We ran rSCAN on C2 Cr1 Mo1 (space group R-3m) (remark: another spin order may be lower) and found that its total magnetic moment per formula unit is 1.98 μB.

We ran LAK on K2CuF4 (space group Fmmm) (remark: not the ground state) and found that its total magnetic moment per formula unit is 0.00 μB.

We ran r2SCAN on Li3Y13O10N6 (space group P4/mmm) and found that its total magnetic moment per formula unit is 0.00 μB.

We ran r²SCAN+rVV10 on Be2 Ge1 Te3 (space group R3m) and found that its total magnetic moment per formula unit is 0.00 μB.

When Bi4 Cu4 O32 S1 W7 (space group P1) is calculated with r2SCAN (remark: the magnetic order is undecided), the total magnetic moment per formula unit is 2.00 μB.

When Ag1 Bi1 Co3 In1 (space group P-6m2) is calculated with PBE (remark: another spin order may be lower), the total magnetic moment per formula unit is 3.56 μB.

We ran r2SCAN on ZnTiNb2O8 (space group P2) and found that its total magnetic moment per formula unit is 0.00 μB.

When perovskite SrMoO3 (space group Pm-3m) is calculated with r2SCAN, the total magnetic moment per formula unit is 0.00 μB.

We ran r2SCAN on Mn1 Ni1 Se3 (space group R-3) and found that its total magnetic moment per formula unit is 3.0 μB.

When K5 N3 O10 (space group Imm2) is calculated with r2SCAN, the total magnetic moment per formula unit is 0.00 μB.

When Lu1 Mn4 Sc3 Si4 (space group Pm) is calculated with r2SCAN, the total magnetic moment per formula unit is 0.00 μB.

When Mn2 P2 Sc1 (space group I4/mmm) is calculated with LDA (VWN) (remark: other calculations of this phase find no net moment), the total magnetic moment per formula unit is 0.80 μB.

We ran r²SCAN+U on Cr1 O2 Sr1 (space group P4/mmm) and found that its total magnetic moment per formula unit is 0.00 μB.

We ran r2SCAN on Ni1 Os1 W1 (space group Ama2) and found that its total magnetic moment per formula unit is 0.00 μB.

We ran rev-vdW-DF2 on Ge1 O3 Ti1 (space group R-3) and found that its total magnetic moment per formula unit is 0.00 μB.

We ran r2SCAN on Ba1 Cu1 K1 (space group P-3m1) and found that its total magnetic moment per formula unit is 0.00 μB.

When F12 Ga1 Rb3 Zn4 (space group I4mm) is calculated with r²SCAN+rVV10, the total magnetic moment per formula unit is 0.00 μB.

When Co1 Li3 Mn1 Ni1 O6 (space group C2) is calculated with r2SCAN (remark: in its own antiferromagnetic order), the total magnetic moment per formula unit is 0.00 μB.

We ran r2SCAN on Mn1 O6 Se2 (space group P21/c) and found that its total magnetic moment per formula unit is 0.00 μB.

When Br6 In2 U1 (space group P21/c) is calculated with r²SCAN+U, the total magnetic moment per formula unit is 2.00 μB.

We ran r²SCAN+U on Cr1 Mg6 O8 Zn1 (space group P4/mmm) and found that its total magnetic moment per formula unit is 0.00 μB.

We ran r2SCAN on C1 W2 (space group Pbcn) and found that its total magnetic moment per formula unit is 0.00 μB.

When Ge1 Mn2 Si1 (space group P21) is calculated with v2-sregTM, the total magnetic moment per formula unit is 2.0 μB.

When As1 In1 Te3 (space group R3m) is calculated with r²SCAN+rVV10, the total magnetic moment per formula unit is 0.00 μB.